Computed values

When NaBS2O8 [P2/c] is calculated with r²SCAN+rVV10, the unit cell volume is 296.9 Å³, the number of atoms in the cell is 24 and the volume per atom is 12.37 Å³. When CrFe3As3 [P63/mmc] is calculated with r²SCAN+rVV10, the unit cell volume (Z = 2) is 211.4 Å³. We ran MACE-MPA-0 (machine-learned potential) on HfZrTi2O8 [Pmm2] and found that its unit cell volume is 158.7 Å³ and its number of atoms in the cell is 12. We ran DFT (r2SCAN) on AgGa2Al2 [R-3m, #166] and found that its unit cell volume (hexagonal axes, Z = 3) is 254.1 Å³. We ran PET-OMAD-S (machine-learned potential) on TaVN2 [P-6, #174] and found that its unit cell volume is 124.0 Å³ and its number of formula units Z is 3. We ran PET-OMAD-S (machine-learned potential) on HfNb2CN2 [P3m1, #156] and found that its unit cell volume (Z = 1) is 66.06 Å³. When HfNbSn [I4/mmm, #139] is calculated with BLYP, the unit cell volume (12 atoms) is 264.7 Å³. When TiVMn2S8 [P-1, #2] is calculated with rVV10 (remark: doubtful), the unit cell volume is 220.0 Å³ and the number of atoms in the cell is 12. When Sr2ZnSbP [P21/m, #11] is calculated with r²SCAN+rVV10, the unit cell volume (Z = 2) is 296.8 Å³. When Sm3Lu3MoTe2 [P-62m] is calculated with DFT (r2SCAN), the unit cell volume is 250.2 Å³, the number of atoms in the cell is 9 and the volume per atom is 27.80 Å³. We ran hybrid DFT (HSE06) on Zr3PdCu2Al3 [P-62m] and found that its unit cell volume (9 atoms) is 152.4 Å³ and its volume per atom is 16.94 Å³. When VNb2WC4 [Pmm2, #25] is calculated with DFT (PBEsol), the unit cell volume is 84.04 Å³ and the number of atoms in the cell is 8. When Y3In3ZrTe8 [R-3m, #166] is calculated with r²SCAN+rVV10, the unit cell volume (hexagonal axes) is 1526 Å³ and the number of formula units Z is 3. When LaYO3 [P3m1] is calculated with DFT (PBE), the unit cell volume (5 atoms) is 76.18 Å³. When B2 RuTa is calculated with PET-MAD-S 1.6 (machine-learned potential), the unit cell volume (Z = 1) is 31.36 Å³. When orthorhombic PdS2 [Pbca] is calculated with OFR2, the unit cell volume (Z = 4) is 232.9 Å³. When zinc-blende CdTe [F-43m] is calculated with DFT (LDA), the unit cell volume (8 atoms) is 265.0 Å³ and the volume per atom is 33.13 Å³. We ran DFT (PBE) on L12 TaCo3 and found that its unit cell volume is 48.25 Å³, its number of atoms in the cell is 4 and its volume per atom is 12.06 Å³. When YTc2Si [Cmcm, #63] is calculated with r²SCAN+rVV10, the unit cell volume is 291.8 Å³, the number of formula units Z is 4 and the volume per atom is 18.24 Å³. We ran DFT (PBEsol) on LuHfNO2 [Pmma, #51] and found that its unit cell volume (10 atoms) is 132.2 Å³. We ran DFT (r2SCAN) on Zr2SiAs [P63/mmc, #194] and found that its unit cell volume (Z = 2) is 164.2 Å³. When Li2MnUTe4 [P2/m, #10] is calculated with r²SCAN+rVV10, the unit cell volume (8 atoms) is 215.6 Å³. We ran DFT (LDA) on Sc2InAlN4 [P3m1, #156] and found that its unit cell volume is 105.7 Å³ and its number of atoms in the cell is 8. We ran DFT (PBEsol) on LiCa2BiO [P4/mmm, #123] and found that its unit cell volume is 99.87 Å³ and its number of atoms in the cell is 5. We ran DFT (PBEsol) on silicon carbide [C2/m, #12] and found that its unit cell volume (Z = 16) is 345.3 Å³. We ran DFT (PBEsol) on MgCd2Y3PtCu2 [Amm2, #38] and found that its unit cell volume is 371.0 Å³, its number of atoms in the cell is 18 and its volume per atom is 20.61 Å³. When AgCuIn2S4 [I-4] is calculated with DFT (r2SCAN), the unit cell volume (16 atoms) is 365.4 Å³ and the volume per atom is 22.84 Å³. When In2TeSe2 [R3m, #160] is calculated with r²SCAN+rVV10, the unit cell volume (hexagonal axes, 15 atoms) is 445.4 Å³ and the volume per atom is 29.69 Å³. We ran DFT (PBEsol) on TaWSi4 [Cmmm] and found that its unit cell volume (12 atoms) is 167.0 Å³. We ran DFT (r2SCAN) on trinickel silicide [I-4, #82] and found that its unit cell volume (Z = 8) is 347.8 Å³. When Cd2AsPTe6 [Cm] is calculated with rev-vdW-DF2, the unit cell volume (Z = 2) is 655.5 Å³. We ran HSE06+D3(BJ) on Hg3SbAs2P3 [P31m, #157] and found that its unit cell volume (Z = 1) is 222.5 Å³.